Computed values

compound; symmetry; method; volume of the unit cell (12 atoms) [Å³]
TiPtSi; Pnma, #62; DFT (PBE); 179.9